When CaB2O4 (calcium metaborate) [C2/c] is calculated with PBE, the unit-cell volume (Z = 4) is 319.5 Å³.

When Cd3Hg2ZnS6 [P3m1] is calculated with r2SCAN, the unit-cell volume (Z = 1) is 295.8 Å³ and the volume per atom is 24.65 Å³.

When Zn2In4Se5S3 [Pm] is calculated with rev-vdW-DF2, the unit-cell volume is 353.9 Å³ and the number of formula units Z is 1.

We ran PET-OMAD-S (machine-learned potential) on SrSnC [P4/nmm] and found that its unit-cell volume is 135.4 Å³ and its number of atoms in the cell is 6.

When cubic perovskite KMnF3 [Pm-3m] is calculated with MACE-MPA-0 (machine-learned potential) (remark: not the ground state), the unit-cell volume is 78.21 Å³ and the number of formula units Z is 1.

When GdBiTe3 [R3m] is calculated with r2SCAN, the unit-cell volume (hexagonal axes, Z = 3) is 542.4 Å³.

We ran PET-OMat-S (machine-learned potential) on Cu11Ni [P-6m2] and found that its unit-cell volume (12 atoms) is 140.4 Å³ and its volume per atom is 11.70 Å³.

We ran r2SCAN+rVV10 on KZnRuCl6 [P312] and found that its unit-cell volume is 230.1 Å³ and its number of atoms in the cell is 9.